First-principles data

Al1 La4 O1 Sn1 (space group Cmcm) by r2SCAN => DOS at the Fermi level (SOC included) 0.72 per eV per atom
Fe1 Pt3 V2 (space group Cmmm) by r2SCAN => DOS at the Fermi level (SOC included) 0.62 per eV per atom, cohesion energy calculated with SO coupling 5.44 eV/atom
Cu2 Pd1 Si1 Te4 (space group I-42m) by r2SCAN+rVV10 => DOS at the Fermi level (SOC included) 0.50 per eV per atom
Ga2 Pd1 Pt3 (space group Pmc2_1) by r2SCAN => DOS at the Fermi level (SOC included) 0.43 per eV per atom
Ge1 Se1 U1 (space group I4/mmm) by r2SCAN => DOS at the Fermi level (SOC included) 0.99 per eV per atom
Ir1 Ni1 Ta4 (space group I422) by r2SCAN => DOS at the Fermi level (SOC included) 0.81 per eV per atom, cohesion energy calculated with SO coupling 7.23 eV/atom
Al12 La4 Pt1 (space group Im-3m) by r2SCAN => DOS at the Fermi level (SOC included) 0.22 per eV per atom, cohesion energy calculated with SO coupling 4.28 eV/atom
Ge1 Pd4 Sb3 Sr2 (space group P-4m2) by r2SCAN => DOS at the Fermi level (SOC included) 0.53 per eV per atom
HfAuSi (space group Pnma) by r2SCAN => DOS at the Fermi level (SOC included) 0.39 per eV per atom
BaAuGe2 (space group Cmcm) by r2SCAN => DOS at the Fermi level (SOC included) 0.26 per eV per atom
Eu1 In1 Pt1 (space group Pnma) by r2SCAN => DOS at the Fermi level (SOC included) 1.07 per eV per atom
Sn2 Te1 Ti8 (space group C2/m) by r2SCAN => DOS at the Fermi level (SOC included) 0.53 per eV per atom
Al2 V3 W3 (space group R32) by r2SCAN => DOS at the Fermi level (SOC included) 0.87 per eV per atom, cohesion energy calculated with SO coupling 5.65 eV/atom
Ir3 Si4 Ti1 Y2 (space group P-4m2) by r2SCAN => DOS at the Fermi level (SOC included) 0.59 per eV per atom, cohesion energy calculated with SO coupling 6.08 eV/atom
Bi1 Hf2 (space group C2/m) by r2SCAN => DOS at the Fermi level (SOC included) 0.38 per eV per atom
ordered Hf0.25Zr0.75Co (space group Pmmm) by r2SCAN => DOS at the Fermi level (SOC included) 0.50 per eV per atom, cohesion energy calculated with SO coupling 5.51 eV/atom
Au3 In2 Mg1 Y3 (space group Amm2) by r2SCAN => DOS at the Fermi level (SOC included) 0.54 per eV per atom
Sb1 Sc4 Te3 (space group I4/mmm) by r2SCAN+rVV10 => DOS at the Fermi level (SOC included) 0.58 per eV per atom
Mg3 Pt1 Rh2 Y3 (space group P-62m) by r2SCAN => DOS at the Fermi level (SOC included) 0.62 per eV per atom, cohesion energy calculated with SO coupling 4.44 eV/atom
TiAu6In2 (space group C2/m) by r2SCAN => DOS at the Fermi level (SOC included) 0.40 per eV per atom
Li2 S4 Ti1 U1 (space group P2/m) by r2SCAN => DOS at the Fermi level (SOC included) 0.09 per eV per atom
Cu6 Mn1 Ta1 Te8 (space group P-4m2) by r2SCAN+rVV10 => DOS at the Fermi level (SOC included) 0.20 per eV per atom
Ir1 Zn3 Zr4 (space group Pmmm) by r2SCAN => DOS at the Fermi level (SOC included) 0.55 per eV per atom, cohesion energy calculated with SO coupling 4.61 eV/atom
Ag6InSn (space group P-6m2) by r2SCAN => DOS at the Fermi level (SOC included) 0.28 per eV per atom